## potassium difluorophosphate in Pnma
DFT (r2SCAN) results
nearest-neighbour P–O distance: 1.48 Å
nearest-neighbour P–F distance: 1.57 Å
nearest-neighbour K–O distance: 2.72 Å

## TlSmSnBr6 in P312
r2SCAN+rVV10 results
density of states effective mass for electrons: 7.5 m_0
conduction band effective density of states N_c at room temperature: 5.1e+20 per cm³
gap to the next-higher conduction band: 0.01 eV
hole mass: 2.1 m_0
valence band DOS mass: 2.1 m_0
N_v at room temperature: 7.6e+19 per cm³

## CaMg2Bi2 in P-3m1
hybrid DFT (HSE06) results
heat of formation: -0.68 eV/atom

## HfMo3S6Te2 in P3m1
rev-vdW-DF2 results
remark: doubtful: it includes the strain energy of another functional's geometry
heat of formation: -0.89 eV/atom

## angelellite (Fe4O3(AsO4)2) in P-1
r2SCAN+U results
stiffness coefficient c45: 4.6 GPa
stiffness coefficient c46: -5.0 GPa
stiffness coefficient c56: 5.3 GPa

## CoAm2(SO4)2(TeO3)2 in P-1
r2SCAN+U results
occupation n_3d per Co atom: 7.2
band center ε_3d − E_VBM of occupied Co states: -3.21 eV
occupation n_6d per Am atom: 1.1
band center ε_6d − E_VBM of occupied Am states: -5.14 eV
occupation n_5f per Am atom: 6.2
band center ε_5f − E_VBM of occupied Am states: -0.58 eV

## Sm2Pt3Ge5 in Ibam
DFT (r2SCAN) results
G: 44 GPa

## Cs2PtH6 in Fm-3m, CB electrons
r2SCAN + SOC results
thermoelectric power (TEP) at room temperature with doping of 1e+18 per cubic centimetre: -597 μV/K
thermoelectric power (TEP) at room temperature with doping of 1e+19 per cubic centimetre: -400 μV/K
thermoelectric power (TEP) at room temperature with doping of 1e+20 per cubic centimetre: -210 μV/K
thermoelectric power (TEP) at room temperature with doping of 1e+21 per cubic centimetre: -70 μV/K

## Y6Al2CrN3 in C2/m
HSEsol results
remark: not the ground state
volume: 19.7 Å3/atom

## marcasite FeTe2 in Pnnm
DFT (r2SCAN) results
vibrational frequency with the highest IR intensity: 268 cm⁻¹
integrated IR intensity (strongest peak): 484 km/mol
sum of IR intensities: 1571 km/mol
highest polar LO phonon frequency: 307 cm⁻¹

## Co2Ni6Rh in C2/m
r2SCAN + SOC results
orbital magnetic moment of cobalt with spins along [4 0 −3]: 0.086 μ_B

## RbDyS2 in R-3m, at a temperature of 600 K
r2SCAN+rVV10 results
frequency at which the normalised accumulated lattice thermal conductivity reaches 50%: 55 cm⁻¹
frequency at which the normalised accumulated lattice thermal conductivity reaches 90%: 106 cm⁻¹